Task: estimate the r2SCAN+rVV10 with HSE06 band edges result for C substituting for Sb (CSb) in AlGa₇Sb₈ [No. 216] (16e position (0.37, 0.37, 0.37), grown under conditions most conducive to this defect).
Answer: formation energy with Fermi level in mid gap 2.03 eV

Task: estimate the r2SCAN+rVV10 with HSE06 band edges result for Te vacancy in Bi3InTe6 [R3m] (site 3a at 0 0 0.2, in the growth that favours it most) (remark: further charges may be stable).
Answer: formation energy with Fermi level in mid gap 0.97 eV

Q: What does r2SCAN with HSE06 band edges give for O on Sb's site in Hf2ZrPt4Sb4 [I-42m] (site 4c at 0 0.5 0, in the growth that favours it most) (remark: further charges may be stable)?
A: The formation energy with Fermi level in mid gap is 5.33 eV.

Q: What does r2SCAN with HSE06 band edges give for N substituting for O (NO) in Ba₂BiLaO₆ [No. 12] (8j site at (0.04, 0.26, 0.31), most favorable growth conditions for the defect)?
A: The formation energy with Fermi level in mid gap is 4.32 eV.

Q: What does r2SCAN+rVV10 with HSE06 band edges give for a vacancy on the Se sublattice (VSe) in AgInSSe [No. 24] (defect formation energy minimized over growth conditions) (remark: further charges may be stable)?
A: The formation energy with Fermi level in mid gap is 1.59 eV.

Task: estimate the r2SCAN with HSE06 band edges result for N substituting for O (NO) in ilmenite-type GeMgO₃ (defect formation energy minimized over growth conditions) (remark: further charges may be stable).
Answer: formation energy with Fermi level in mid gap 3.28 eV

Q: What does r2SCAN with HSE06 band edges give for a Zn interstitial defect (Znᵢ) in α-N₄Si₃ [No. 159] (defect formation energy minimized over growth conditions) (remark: further charges may be stable)?
A: The formation energy with Fermi level in mid gap is 3.52 eV.

Task: estimate the r2SCAN with HSE06 band edges result for Si substituting for Ga (SiGa) in GaO₅SrTa [No. 15] (defect formation energy minimized over growth conditions) (remark: further charges may be stable).
Answer: formation energy with Fermi level in mid gap -0.79 eV

Q: What does r2SCAN+rVV10 with HSE06 band edges give for the Te self-interstitial (Teᵢ) in Cd₃Te₄Zn [No. 121] (defect formation energy minimized over growth conditions)?
A: The formation energy with Fermi level in mid gap is 1.78 eV.

Task: estimate the r2SCAN with HSE06 band edges result for S on Zn's site in Cd2ZnS3 [Imm2] (in the growth that favours it most).
Answer: formation energy with Fermi level in mid gap 2.24 eV

Q: What does r2SCAN+rVV10 with HSE06 band edges give for the Hg self-interstitial (Hgᵢ) in CdHg₃S₄ [No. 121] (defect formation energy minimized over growth conditions) (remark: further charges may be stable)?
A: The formation energy with Fermi level in mid gap is 0.64 eV.

Task: estimate the r2SCAN+rVV10 with HSE06 band edges result for Tb on Ba's site in Ba2ZnSb2 [Ibam] (in the growth that favours it most).
Answer: formation energy with Fermi level in mid gap 1.03 eV

Q: What does r2SCAN with HSE06 band edges give for Li substituting for Sr (LiSr) in Ge₂N₆Sr₅ [No. 15] (Wyckoff position 8f (0.16, 0.41, 0.72), chemical potentials set by the host's decomposition products) (remark: further charges may be stable)?
A: The formation energy with Fermi level in mid gap is 1.54 eV.

Q: What does r2SCAN with HSE06 band edges give for a H interstitial defect (Hᵢ) in BiO₆VZn₂ [No. 2] (defect formation energy minimized over growth conditions)?
A: The formation energy with Fermi level in mid gap is 0.44 eV.

Task: estimate the r2SCAN with HSE06 band edges result for the K self-interstitial (Kᵢ) in H₄K₂Mg [No. 139] (reservoirs: phases into which the host would decompose).
Answer: formation energy with Fermi level in mid gap 1.57 eV

Q: What does r2SCAN+rVV10 with HSE06 band edges give for Te on Sb's site in hexagonal Rb3Sb [P63/mmc] (in the growth that favours it most)?
A: The formation energy with Fermi level in mid gap is -0.17 eV.

Q: What does r2SCAN+rVV10 with HSE06 band edges give for the O self-interstitial (Oᵢ) in BiHO₆Se₂ [No. 9] (defect formation energy minimized over growth conditions) (remark: further charges may be stable)?
A: The formation energy with Fermi level in mid gap is 0.88 eV.

Task: estimate the r2SCAN+rVV10 with HSE06 band edges result for interstitial Zr in perovskite BaZrS3 [Pnma] (in the growth that favours it most) (remark: further charges may be stable).
Answer: formation energy with Fermi level in mid gap -1.36 eV

Task: estimate the r2SCAN with HSE06 band edges result for F vacancy in hexagonal RbMgF3 [P63/mmc] (site 6h at 0.52 0.04 0.25, in the growth that favours it most) (remark: further charges may be stable).
Answer: formation energy with Fermi level in mid gap -1.31 eV

Q: What does r2SCAN with HSE06 band edges give for Cl substituting for S (ClS) in AsCoS [No. 31] (defect formation energy minimized over growth conditions) (remark: further charges may be stable)?
A: The formation energy with Fermi level in mid gap is 1.57 eV.

Task: estimate the r2SCAN with HSE06 band edges result for a vacancy on the N sublattice (VN) in Ga₂MgN₄Si [No. 121] (defect formation energy minimized over growth conditions).
Answer: formation energy with Fermi level in mid gap 2.32 eV

Q: What does r2SCAN with HSE06 band edges give for O substituting for P (OP) in CuP₃Si₂ [No. 9] (4a position (0.12, 0.08, 0.37), optimal growth conditions for forming this defect)?
A: The formation energy with Fermi level in mid gap is 2.03 eV.

Task: estimate the r2SCAN with HSE06 band edges result for a vacancy on the Au sublattice (VAu) in AuCuIn₂S₄ [No. 42] (defect formation energy minimized over growth conditions).
Answer: formation energy with Fermi level in mid gap 0.06 eV

Task: estimate the r2SCAN with HSE06 band edges result for Mg on Ga's site in In3GaO6 [R-3] (site 3a at 0 0 0, in the growth that favours it most).
Answer: formation energy with Fermi level in mid gap 1.58 eV